Calculated properties

rev-vdW-DF2 gives zinc-blende beryllium selenide a volume of the unit cell (8 atoms) of 137.7 Å³.
r2SCAN+rVV10 gives Sr2CaCl6 (P42/mnm) a cell volume V (18 atoms) of 562.5 Å³ and a volume per atom of 31.25 Å³.
SevenNet-l3i5 (machine-learned potential) gives A-type Y2O3 (P-3m1) a unit cell volume (Z = 1) of 69.66 Å³.
r2SCAN+U predicts that H3 Mn4 O8 (P1) has a cell volume V of 127.8 Å³ and a number of formula units Z of 1.
r2SCAN gives Nb1 Re1 (Cmmm) a cell volume (Z = 2) of 64.45 Å³.
SevenNet-0 (machine-learned potential) predicts that Ag1 Cu1 In2 Ni4 (Pm) has a volume of the conventional unit cell (Z = 1) of 112.9 Å³ and a volume per atom of 14.12 Å³.
r2SCAN gives Ga5 Pd1 (P2<sub>1</sub>/m) a volume of the unit cell of 213.0 Å³ and a number of atoms in the cell of 12.
optPBE-vdW predicts that Bi1 Ca2 O6 Sc1 (R-3) has a volume of the conventional unit cell (hexagonal axes) of 410.3 Å³, a number of formula units Z of 3 and a volume per atom of 13.68 Å³.
rMS-RPBEl gives C1 Cr2 Sn1 (R3m) a unit cell volume (hexagonal axes) of 159.6 Å³, a number of formula units Z of 3 and a volume per atom of 13.30 Å³.
r2SCAN+rVV10 predicts that Ir2 Na1 Ni8 Si2 Sr6 Zn3 (P2<sub>1</sub>/m) has a unit-cell volume of 954.4 Å³ and a number of formula units Z of 2.
PBE+D3(BJ) predicts that In2 S1 Se1 (R3m) has a unit cell volume (hexagonal axes, 12 atoms) of 329.9 Å³.
PBEsol gives Cd3 Dy1 (Fm-3m) (remark: not the ground state) a unit-cell volume of 354.4 Å³ and a number of formula units Z of 4.
r2SCAN gives In2 S1 Se1 Te1 (Cc) a unit cell volume (Z = 4) of 630.4 Å³.
MS1 predicts that Ga1 Ti1 Zn1 Zr1 (I-4m2) has a unit cell volume (8 atoms) of 135.3 Å³ and a volume per atom of 16.91 Å³.
HSE06 gives Hf1 K2 Mg1 Te4 (I-42m) a cell volume V (16 atoms) of 565.2 Å³.
r2SCAN gives Al4 Fe3 Pd1 (P2/m) a volume of the unit cell (Z = 1) of 104.2 Å³.
LDA gives Al2 Mg1 Se4 (I-42m) a unit cell volume of 334.4 Å³ and a number of atoms in the cell of 14.
r2SCAN+rVV10 predicts that Ac1 La1 O2 Te1 (I4mm) has a unit cell volume (10 atoms) of 232.1 Å³.
r2SCAN gives C4 Zn1 Zr8 (I4/m) a unit cell volume of 446.9 Å³ and a number of atoms in the cell of 26.
r2SCANh predicts that N6 Ti2 Zn3 Zr1 (Pna2<sub>1</sub>) has a conventional cell volume (Z = 4) of 596.6 Å³.
r2SCAN+rVV10 gives W5N6 (P63/mcm) a cell volume V (22 atoms) of 229.9 Å³.
PET-OMat-S (machine-learned potential) gives Ta7Mo (P4/mmm) a volume of the conventional unit cell (8 atoms) of 143.3 Å³.
r2SCAN gives As2 Au1 Fe1 Na2 (P-4m2) a cell volume of 121.7 Å³, a number of atoms in the cell of 6 and a volume per atom of 20.28 Å³.
r2SCAN+rVV10 predicts that Tl2InPaCl8 (P2/m) has a unit-cell volume of 391.0 Å³ and a number of formula units Z of 1.